We ran HSE06 + spin-orbit coupling on the junction between CdSe1−xTex (x = 0.8125) and Zn0.0625Cd0.5Mg0.4375Te on a (001) CdTe substrate and found that its band offset CBM(Zn0.0625Cd0.5Mg0.4375Te) − CBM(CdSe0.1875Te0.8125) is 0.583 eV, its band offset VBM(CdSe0.1875Te0.8125) − VBM(Zn0.0625Cd0.5Mg0.4375Te) is 0.212 eV, its theoretical band gap E_g of CdSe0.1875Te0.8125 is 1.128 eV and its theoretical band gap E_g of Zn0.0625Cd0.5Mg0.4375Te is 1.923 eV.
We ran HSE06 + spin-orbit coupling on the junction between ZnS1−xTex (x = 0.6875) and ZnxCd1−xSe (x = 0.25) on a (110) InP substrate and found that its band offset CBM(Zn0.25Cd0.75Se) − CBM(ZnS0.3125Te0.6875) is -0.771 eV, its band offset VBM(ZnS0.3125Te0.6875) − VBM(Zn0.25Cd0.75Se) is 0.556 eV, its theoretical band gap E_g of ZnS0.3125Te0.6875 is 1.72 eV and its theoretical band gap E_g of Zn0.25Cd0.75Se is 1.51 eV.
When the junction between GaP1−xSbx (x = 0.25) and Al0.6875Ga0.3125As0.5625P0.4375 on a (001) GaAs substrate is calculated with HSE06 + spin-orbit coupling, the band offset CBM(Al0.6875Ga0.3125As0.5625P0.4375) − CBM(GaP0.75Sb0.25) is -0.196 eV, the band offset VBM(GaP0.75Sb0.25) − VBM(Al0.6875Ga0.3125As0.5625P0.4375) is 0.615 eV, the theoretical band gap E_g of GaP0.75Sb0.25 is 1.469 eV and the theoretical band gap E_g of Al0.6875Ga0.3125As0.5625P0.4375 is 1.888 eV.
We ran HSE06 + spin-orbit coupling on the junction between AlAs1−xPx (x = 0.8125) and InxGa1−xP (x = 0.125) on a (001) In0.125Ga0.875P substrate and found that its band offset CBM(In0.125Ga0.875P) − CBM(AlAs0.1875P0.8125) is 0.536 eV, its band offset VBM(AlAs0.1875P0.8125) − VBM(In0.125Ga0.875P) is -0.471 eV, its theoretical band gap E_g of AlAs0.1875P0.8125 is 2.133 eV and its theoretical band gap E_g of In0.125Ga0.875P is 2.197 eV.
When the junction between Ba0.5Ca0.5Hf0.25Sn0.75O3 and BaGeO3 on a (001) KNbO3 substrate is calculated with a dielectric-dependent hybrid + spin-orbit coupling (remark: this method failed a lab check: barrier for electrons), the band offset CBM(BaGeO3) − CBM(Ba0.5Ca0.5Hf0.25Sn0.75O3) is -2.75 eV.
When the junction between CdS1−xTex (x = 0.5625) and Hg0.6875Cd0.3125Se0.8125Te0.1875 on a (110) Hg0.4375Zn0.5625Te substrate is calculated with HSE06 + spin-orbit coupling, the band offset CBM(Hg0.6875Cd0.3125Se0.8125Te0.1875) − CBM(CdS0.4375Te0.5625) is -1.00 eV, the band offset VBM(CdS0.4375Te0.5625) − VBM(Hg0.6875Cd0.3125Se0.8125Te0.1875) is -0.146 eV, the theoretical band gap E_g of CdS0.4375Te0.5625 is 1.21 eV and the theoretical band gap E_g of Hg0.6875Cd0.3125Se0.8125Te0.1875 is 0.0637 eV.
We ran HSE06 + spin-orbit coupling on the junction between AlAs and In0.5Al0.5As0.6875P0.3125 on a (001) GaAs substrate and found that its band offset CBM(In0.5Al0.5As0.6875P0.3125) − CBM(AlAs) is 0.115 eV, its band offset VBM(AlAs) − VBM(In0.5Al0.5As0.6875P0.3125) is -0.275 eV, its theoretical band gap E_g of AlAs is 1.971 eV and its theoretical band gap E_g of In0.5Al0.5As0.6875P0.3125 is 1.812 eV.
We ran HSE06 + spin-orbit coupling on the junction between HgxZn1−xSe (x = 0.4375) and Cd0.875Mg0.125S0.8125Te0.1875 on a (001) InP substrate and found that its band offset CBM(Cd0.875Mg0.125S0.8125Te0.1875) − CBM(Hg0.4375Zn0.5625Se) is 0.445 eV, its band offset VBM(Hg0.4375Zn0.5625Se) − VBM(Cd0.875Mg0.125S0.8125Te0.1875) is 0.335 eV, its theoretical band gap E_g of Hg0.4375Zn0.5625Se is 0.986 eV and its theoretical band gap E_g of Cd0.875Mg0.125S0.8125Te0.1875 is 1.766 eV.
We ran HSE06 + spin-orbit coupling on the junction between In0.75Ga0.25As0.5625P0.4375 and InAs on a (001) InAs substrate and found that its band offset CBM(InAs) − CBM(In0.75Ga0.25As0.5625P0.4375) is -0.216 eV, its band offset VBM(In0.75Ga0.25As0.5625P0.4375) − VBM(InAs) is -0.004 eV, its theoretical band gap E_g of In0.75Ga0.25As0.5625P0.4375 is 0.520 eV and its theoretical band gap E_g of InAs is 0.300 eV.
When the junction between CdxMg1−xSe (x = 0.5) and InP on a (110) InP substrate is calculated with HSE06 + spin-orbit coupling (remark: this method failed a lab check: barrier for electrons), the band offset CBM(InP) − CBM(Cd0.5Mg0.5Se) is -0.177 eV.
We ran a dielectric-dependent hybrid + spin-orbit coupling on the junction between BaxSr1−xZrO3 (x = 0.5) and LaScO3 on a (001) Ba0.5Sr0.5Zr0.5Sn0.5O3 substrate (remark: this method failed a lab check: barrier for electrons) and found that its band offset CBM(LaScO3) − CBM(Ba0.5Sr0.5ZrO3) is 1.03 eV.
When the junction between SrxPb1−xTiO3 (x = 0.5) and SrZrxSn1−xO3 (x = 0.5) on a (001) KTa0.5Nb0.5O3 substrate is calculated with a dielectric-dependent hybrid + spin-orbit coupling (remark: this method failed a lab check: barrier for electrons), the band offset CBM(SrZr0.5Sn0.5O3) − CBM(Sr0.5Pb0.5TiO3) is 2.541 eV.
We ran HSE06 + spin-orbit coupling on In0.125Al0.875As0.375Sb0.625/GaSb on GaSb(001) and found that its band offset CBM(GaSb) − CBM(In0.125Al0.875As0.375Sb0.625) is -0.278 eV, its band offset VBM(In0.125Al0.875As0.375Sb0.625) − VBM(GaSb) is -0.527 eV, its theoretical band gap E_g of In0.125Al0.875As0.375Sb0.625 is 1.395 eV and its theoretical band gap E_g of GaSb is 0.589 eV.
When the junction between AlAs1−xPx (x = 0.125) and AlAs1−xPx (x = 0.4375) on a (001) GaAs substrate is calculated with HSE06 + spin-orbit coupling, the band offset CBM(AlAs0.5625P0.4375) − CBM(AlAs0.875P0.125) is -0.165 eV, the band offset VBM(AlAs0.875P0.125) − VBM(AlAs0.5625P0.4375) is 0.105 eV, the theoretical band gap E_g of AlAs0.875P0.125 is 1.974 eV and the theoretical band gap E_g of AlAs0.5625P0.4375 is 1.914 eV.
When In0.3125Ga0.6875P/AlAs0.125P0.875 on GaP(110) is calculated with HSE06 + spin-orbit coupling, the band offset CBM(AlAs0.125P0.875) − CBM(In0.3125Ga0.6875P) is -0.264 eV, the band offset VBM(In0.3125Ga0.6875P) − VBM(AlAs0.125P0.875) is 0.645 eV, the theoretical band gap E_g of In0.3125Ga0.6875P is 1.669 eV and the theoretical band gap E_g of AlAs0.125P0.875 is 2.050 eV.
When the junction between Ge1−xSnx (x = 0.09375) and Si1−xGex (x = 0.625) on a (001) Ge substrate is calculated with HSE06 + spin-orbit coupling, the band offset CBM(Si0.375Ge0.625) − CBM(Ge0.90625Sn0.09375) is -0.160 eV, the band offset VBM(Ge0.90625Sn0.09375) − VBM(Si0.375Ge0.625) is 0.420 eV, the theoretical band gap E_g of Ge0.90625Sn0.09375 is 0.459 eV and the theoretical band gap E_g of Si0.375Ge0.625 is 0.719 eV.
When the junction between ZnS1−xSex (x = 0.125) and ZnS on a (001) ZnS substrate is calculated with HSE06 + spin-orbit coupling, the band offset CBM(ZnS) − CBM(ZnS0.875Se0.125) is 0.031 eV, the band offset VBM(ZnS0.875Se0.125) − VBM(ZnS) is 0.177 eV, the theoretical band gap E_g of ZnS0.875Se0.125 is 3.180 eV and the theoretical band gap E_g of ZnS is 3.388 eV.
When the junction between Si1−xGex (x = 0.5625) and Si on a (110) Si substrate is calculated with HSE06 + spin-orbit coupling, the band offset CBM(Si) − CBM(Si0.4375Ge0.5625) is -0.123 eV, the band offset VBM(Si0.4375Ge0.5625) − VBM(Si) is 0.606 eV, the theoretical band gap E_g of Si0.4375Ge0.5625 is 0.640 eV and the theoretical band gap E_g of Si is 1.123 eV.
We ran HSE06 + spin-orbit coupling on the junction between In0.6875Al0.3125As0.25P0.75 and InP on a (110) InP substrate and found that its band offset CBM(InP) − CBM(In0.6875Al0.3125As0.25P0.75) is -0.218 eV, its band offset VBM(In0.6875Al0.3125As0.25P0.75) − VBM(InP) is 0.027 eV, its theoretical band gap E_g of In0.6875Al0.3125As0.25P0.75 is 1.576 eV and its theoretical band gap E_g of InP is 1.384 eV.
When LaAlO3/Na0.5Ag0.5TaO3 on Na0.5Ag0.5TaO3(001) is calculated with a dielectric-dependent hybrid + spin-orbit coupling (remark: this method failed a lab check: barrier for electrons), the band offset CBM(Na0.5Ag0.5TaO3) − CBM(LaAlO3) is -1.418 eV.
When the junction between CdS1−xTex (x = 0.4375) and CdSe on a (001) GaSb substrate is calculated with HSE06 + spin-orbit coupling, the band offset CBM(CdSe) − CBM(CdS0.5625Te0.4375) is -0.245 eV, the band offset VBM(CdS0.5625Te0.4375) − VBM(CdSe) is 0.325 eV, the theoretical band gap E_g of CdS0.5625Te0.4375 is 1.308 eV and the theoretical band gap E_g of CdSe is 1.388 eV.
We ran HSE06 + spin-orbit coupling on the junction between InxAl1−xSb (x = 0.75) and InAs1−xSbx (x = 0.625) on a (001) In0.75Al0.25Sb substrate (remark: a layer has next to no gap) and found that its band offset CBM(InAs0.375Sb0.625) − CBM(In0.75Al0.25Sb) is -0.643 eV, its band offset VBM(In0.75Al0.25Sb) − VBM(InAs0.375Sb0.625) is -0.001 eV, its theoretical band gap E_g of In0.75Al0.25Sb is 0.529 eV and its theoretical band gap E_g of InAs0.375Sb0.625 is -0.116 eV.
When the junction between InAs and InAs1−xPx (x = 0.1875) on a (001) InAs substrate is calculated with HSE06 + spin-orbit coupling, the band offset CBM(InAs0.8125P0.1875) − CBM(InAs) is 0.082 eV, the band offset VBM(InAs) − VBM(InAs0.8125P0.1875) is 0.047 eV, the theoretical band gap E_g of InAs is 0.300 eV and the theoretical band gap E_g of InAs0.8125P0.1875 is 0.429 eV.
When Ge/Si0.1875Ge0.8125 on Ge(001) is calculated with HSE06 + spin-orbit coupling, the band offset CBM(Si0.1875Ge0.8125) − CBM(Ge) is -0.00922 eV, the band offset VBM(Ge) − VBM(Si0.1875Ge0.8125) is 0.117 eV, the theoretical band gap E_g of Ge is 0.716 eV and the theoretical band gap E_g of Si0.1875Ge0.8125 is 0.824 eV.